Computed values

crystal  symmetry  method  remark  result
CsNbCl₆  F4̄3m  DFT (PBEsol)  -  volume of the unit cell (32 atoms) 1075 Å³; volume per atom 33.59 Å³
In₂Al₂Te₃S₃  Cm  BEEF-vdW  -  volume of the unit cell 610.6 Å³; number of atoms in the cell 20; volume per atom 30.53 Å³
Sc₈Ag₂Al  C2/m  DFT (r2SCAN)  -  volume of the unit cell (Z = 2) 486.0 Å³
Cs₃AlO₃  P2₁/c  r2SCAN0  -  volume of the unit cell (28 atoms) 652.7 Å³
Zn4PF5  P21  r2SCAN+rVV10  -  volume of the unit cell (Z = 4) 550.4 Å³; volume per atom 13.76 Å³
C14 Laves phase KAu₂  -  DFT (r2SCAN)  -  volume of the unit cell (12 atoms) 273.2 Å³
Cs₂ThF₆  P6̄2m  SevenNet-0 (machine-learned potential)  -  volume of the unit cell 180.5 Å³; number of atoms in the cell 9
sulvanite-type Cu₃NbS₄  -  r2SCANh  -  volume of the unit cell (8 atoms) 166.2 Å³
Cs4Sb3Cl3  Cm  DFT (PBEsol)  -  volume of the unit cell 920.5 Å³; number of atoms in the cell 20
ZnAg  P4/nmm  DFT (PBEsol)  -  volume of the unit cell 60.95 Å³; number of atoms in the cell 4
LiAg₂Ge  Fm3̄m  DFT-LDA  -  volume of the unit cell 240.5 Å³; number of atoms in the cell 16
LiAgMgF4  Imma  DFT (r2SCAN)  -  volume of the unit cell (Z = 4) 349.7 Å³; volume per atom 12.49 Å³
SbRhF₆  R3̄  SevenNet-0 (machine-learned potential)  -  volume of the unit cell (hexagonal axes, Z = 3) 356.9 Å³
Ti3ZnC  R-3m  PET-MAD-S 1.6 (machine-learned potential)  -  volume of the unit cell (hexagonal axes) 212.1 Å³; number of formula units Z 3
Cu₂ClBr  R3̄m  DFT-LDA  -  volume of the unit cell (hexagonal axes) 194.5 Å³; number of formula units Z 3; volume per atom 16.20 Å³
Nb₃Ti₂N₅  I4/mmm  LAK  -  volume of the unit cell 211.4 Å³; number of formula units Z 2
Zn₂SSe  C2  DFT (r2SCAN)  -  volume of the unit cell 168.8 Å³; number of formula units Z 2; volume per atom 21.11 Å³
MnRu  Pm-3m  DFT (r2SCAN)  -  volume of the unit cell 27.06 Å³; number of formula units Z 1
InGaN2  P3m1  DFT (PBEsol)  -  volume of the unit cell (4 atoms) 53.57 Å³
PbSiO₃  Pm3̄m  vdW-DF2  -  volume of the unit cell 56.42 Å³; number of atoms in the cell 5
Ta₂TiCr₃P₃  Amm2  HSE12s  -  volume of the unit cell 229.1 Å³; number of atoms in the cell 18
Ca₆CuIn₅  Cmmm  DFT (r2SCAN)  -  volume of the unit cell (Z = 2) 656.2 Å³
RhNiCuAl₃  P4mm  PET-OMat-S (machine-learned potential)  -  volume of the unit cell 77.74 Å³; number of atoms in the cell 6
Cu₆PtO₈  C2/m  DFT (r2SCAN)  -  volume of the unit cell 727.8 Å³; number of atoms in the cell 60
iodargyrite (AgI)  -  PBE+D3  -  volume of the unit cell (4 atoms) 137.5 Å³; volume per atom 34.37 Å³
Ge₃Si₅  Amm2  Tersoff (force field)  -  volume of the unit cell 335.3 Å³; number of atoms in the cell 16
Ta₅Au  Cmmm  SevenNet-l3i5 (machine-learned potential)  -  volume of the unit cell (12 atoms) 219.0 Å³
Cr₄Ru₈BeSn₃  Pm3̄m  MACE-MPA-0 (machine-learned potential)  not the ground state  volume of the unit cell (Z = 1) 229.9 Å³
KAlSnO₄  P31c  DFT (r2SCAN)  -  volume of the unit cell 242.9 Å³; number of atoms in the cell 14; volume per atom 17.35 Å³
Cu₆PbGa  Pmm2  SevenNet-l3i5 (machine-learned potential)  -  volume of the unit cell 114.8 Å³; number of formula units Z 1; volume per atom 14.35 Å³
Nb4ZnB  P4/mcc  DFT (r2SCAN)  -  volume of the unit cell (12 atoms) 183.1 Å³; volume per atom 15.26 Å³
Ruddlesden-Popper Ba₂SnO₄  -  DFT (PBEsol)  -  volume of the unit cell (Z = 2) 227.0 Å³; volume per atom 16.22 Å³